## AgCu2TaSe4 (P-42m)
r2SCAN+rVV10 results
Se c-axis RMS displacement at 298 K: 0.118 Å
rms displacement of Se perpendicular to c at 298 K: 0.111 Å

## YPd2Ga (P6_3/mmc, No. 194)
r²SCAN results
density of states at the Fermi energy: 0.53 per eV per atom

## RaCa6O(PO4)4 (R-3m)
r²SCAN results
hole effective mass in the ab plane: 9.8 m_0

## VSiC2 (R3m, No. 160)
PET-OMat-S (machine-learned potential) results
C44: 52.10 GPa
VRH Poisson's ratio: 0.311
isotropic aggregate VP: 8.949 km s⁻¹
isotropic aggregate VS: 4.684 km s⁻¹
Debye temperature ΘD from the average sound velocity: 699.9 K